Calculations on Zn3SeTe2 [I4/mmm, #139] with PET-OMAD-S (machine-learned potential) yield a unit cell volume of 256.8 Å³ and a number of atoms in the cell of 12.
With DFT-r2SCAN, we obtain for AuCd-type IrMo a unit cell volume (4 atoms) of 58.92 Å³.
With DFT-PBEsol, we obtain for ZnHg4Se2Te3 [I-4m2] a unit cell volume of 617.3 Å³ and a number of formula units Z of 2.
Calculations on the rhodium tantalum oxide RhTaO4 [P2/c, #13] with r2SCAN+rVV10 yield a unit cell volume of 131.3 Å³, a number of formula units Z of 2 and a volume per atom of 10.94 Å³.
Calculations on the calcium manganese fluoride CaMnF6 [C2/m, #12] with SevenNet-0+D3(BJ) (machine-learned potential) yield a unit cell volume of 240.5 Å³ and a number of formula units Z of 2.
With DFT-r2SCAN, we obtain for the rubidium strontium lead fluoride Rb3SrPb2F9 [P-3m1, #164] a unit cell volume (15 atoms) of 328.5 Å³ and a volume per atom of 21.90 Å³.
With DFT-r2SCAN, we obtain for Al6BAs7 [R3m, #160] a unit cell volume (hexagonal axes, 42 atoms) of 909.1 Å³ and a volume per atom of 21.65 Å³.
With DFT-r2SCAN, we obtain for the calcium mercury germanide CaHgGe [Pnma, #62] a unit cell volume (Z = 4) of 279.6 Å³.